CsAgF2 in P4/mmm; LDA; unit cell volume (4 atoms) 77.46 Å³
trigonal lead tantalum oxide (Pb5Ta4O15) in #164; HSE06; unit cell volume (24 atoms) 325.2 Å³
Pb4SnSe5 in C2/m; MACE-MPA-0 (machine-learned potential); unit cell volume (20 atoms) 594.0 Å³
Ru2PdSi2 in P4/mbm; HSE06; unit cell volume (10 atoms) 131.4 Å³
Ti2C in I41/amd; r2SCAN; unit cell volume 160.6 Å³; number of atoms in the cell 12
NaCaScF6 in P-6; r2SCAN; unit cell volume 99.54 Å³; number of atoms in the cell 9
triclinic GeRuSiO6 in #1; r2SCAN; unit cell volume 802.8 Å³; number of atoms in the cell 72
RuTe2 in Pa-3; PBEsol; unit cell volume (Z = 4) 262.1 Å³
rhombohedral GaAlAsP in #160; r2SCAN; unit cell volume (hexagonal axes) 259.1 Å³; number of formula units Z 3
orthorhombic cobalt dichloride in #74; r²SCAN+rVV10; unit cell volume (24 atoms) 488.9 Å³
thortveitite-type cadmium diarsenate; r²SCAN+rVV10; unit cell volume (Z = 2) 299.2 Å³
tetragonal Tl2MnGeTe4 in #121; r2SCAN; unit cell volume 514.7 Å³; number of formula units Z 2
monoclinic beryllium copper aluminum selenide (BeCuAlSe3) in #8; PET-OMAD-S (machine-learned potential); unit cell volume (12 atoms) 237.0 Å³; volume per atom 19.75 Å³
La4Y4Sc7AlO24 in P1; r2SCAN; unit cell volume 500.8 Å³; number of atoms in the cell 40; volume per atom 12.52 Å³
AlSbO3 in R-3; r²SCAN+rVV10; unit cell volume (hexagonal axes, Z = 6) 416.7 Å³
Pb2FeTaO6 in Pmm2; PBEsol (remark: not the ground state); unit cell volume 126.0 Å³; number of formula units Z 1
LiGaO2 in I41/amd; r2SCAN; unit cell volume 138.5 Å³; number of formula units Z 4
orthorhombic La-Eu-Al compound LaEuAl8 in #65; PET-OMat-S (machine-learned potential); unit cell volume (20 atoms) 426.1 Å³
rhombohedral indium lanthanum sulfide (InLaS2) in #166; PBEsol; unit cell volume (hexagonal axes, 12 atoms) 320.2 Å³; volume per atom 26.69 Å³
monoclinic Na3V3O6(BO3)2 in #9; r2SCAN; unit cell volume (Z = 4) 881.6 Å³; volume per atom 11.02 Å³
monoclinic cadmium manganese zinc telluride (Cd2MnZnTe4) in #8; PBE; unit cell volume 540.9 Å³; number of formula units Z 2
tetragonal La-Y-Bi compound LaYBi in #139; SevenNet-0 (machine-learned potential); unit cell volume 374.5 Å³; number of formula units Z 4; volume per atom 31.21 Å³
hexagonal Sc-Pd-Sn compound ScPdSn in #189; r2SCAN; unit cell volume (Z = 3) 178.6 Å³
BaAg2SiSe2S2 in Fmm2; PBEsol; unit cell volume 757.1 Å³; number of formula units Z 4; volume per atom 23.66 Å³